Simulation summary

Task: estimate the r²SCAN result for Sc₆Pt₅Ge [P2/m].
Answer: distance to the convex hull 56 meV atom⁻¹, cohesive energy Ec 5.91 eV atom⁻¹, electronic DOS g(EF) 0.49 per eV per atom, band value of the electronic specific heat coefficient 13.8 mJ/(mol K²), theoretical density 10.2 g/cm³ and ΔHf (incl. SOC) -1.182 eV atom⁻¹

Task: estimate the PBEsol+DMFT result for Ca4Co4SiGeN2 [C2/m].
Answer: linear specific heat coefficient γ 23.34 mJ/(mol K²)

Task: estimate the r²SCAN result for iron mononitride (FeN) [F4̄3m].
Answer: phonon entropy at 100 K 8.2 J/(mol K), phonon entropy at 200 K 23.2 J/(mol K), phonon entropy at 298 K 36.4 J/(mol K), phonon entropy at 600 K 66.2 J/(mol K) and phonon entropy at 1000 K 90.4 J/(mol K)

Q: What does r²SCAN give for Y₁₁Mg₉Ni₄ [Cmmm]?
A: The distance to the convex hull is 5 meV atom⁻¹, the cohesive energy Ec is 3.51 eV atom⁻¹, the electronic DOS g(EF) is 0.92 per eV per atom, the band value of the electronic specific heat coefficient is 51.8 mJ/(mol K²) and the theoretical density is 4.04 g/cm³.

Task: estimate the PBEsol+DMFT result for Ta₃NbW₂Zn₂ [I4mm].
Answer: linear specific heat coefficient γ 6.384 mJ/(mol K²)

Task: estimate the r2SCAN+rVV10 result for K₄NaCe₃S₈ [R3̄m].
Answer: distance to the convex hull 13 meV atom⁻¹, cohesive energy Ec 4.56 eV atom⁻¹, electronic DOS g(EF) 0.92 per eV per atom, band value of the electronic specific heat coefficient 34.6 mJ/(mol K²) and theoretical density 3.32 g/cm³

Q: What does PBEsol+DMFT give for Ba₄CoCuSi₆ [Fmm2]?
A: The linear specific heat coefficient γ is 25.00 mJ/(mol K²).

Task: estimate the r²SCAN result for Ti₆NbIr₅ [Cmmm].
Answer: distance to the convex hull 10 meV atom⁻¹, cohesive energy Ec 6.70 eV atom⁻¹, electronic DOS g(EF) 0.49 per eV per atom, band value of the electronic specific heat coefficient 13.8 mJ/(mol K²), theoretical density 12.3 g/cm³ and ΔHf (incl. SOC) -0.851 eV atom⁻¹